Simulation summary

| crystal | space group | theory | energy width of the hyperbolic regime [eV] | C*$_{ab}$ | CIELAB L* | color coordinate a* | colour coordinate b* | minimum plasma energy over polarizations [eV] |
|---|---|---|---|---|---|---|---|---|
| InY$_2$ | P6$_3$/mmc | r2SCAN | 0.00 | 5 | 73 | 3 | 4 | 2.35 |
| TmCu2Ge2 | I4/mmm | r²SCAN+rVV10 | 0.00 | 4 | 75 | 4 | 1 | 4.33 |
| Cd$_2$Li | Immm | r2SCAN | 0.00 | 2 | 86 | 1 | -1 | 6.92 |
| Zr$_2$CN | P6$_3$/mmc | r2SCAN | 0.27 | 4 | 67 | 4 | 0.0 | 3.60 |